Simulation summary

r2SCAN predicts that Heusler TiCo2Mn (remark: doubtful) has a net magnetic moment of 5.00 μB/formula unit.
r2SCAN predicts that U4W2Co9B4 (P6/mmm) has a total spin moment of 3.02 μB per formula unit.
r2SCAN gives CaPd3Ti4O12 (Im-3) a magnetic moment of 0.00 μB/formula unit.
r2SCAN predicts that MnO (P63mc) (remark: other calculations of this phase find no net moment) has a total spin moment of 5.0 μB/formula unit.